First-principles data

Y5Sc4 in I4/mmm; DFT (r2SCAN); total magnetic moment per atom 0.22 μ_B/atom
cubic CoSi2(110)/orthorhombic GeSe(001) interface; r²SCAN+rVV10 (remark: this method failed a lab check: work of separation); work of separation (WoS) 0.97 J m-2